Simulation summary

crystal, space group, method, result
TiGe, P4/mmm, SCAN, volume 16 Å³/atom
ZrNiRuGa, F-43m, DFT-r2SCAN, log moment slope with log volume 6.42; hydrostatic bulk modulus 177 GPa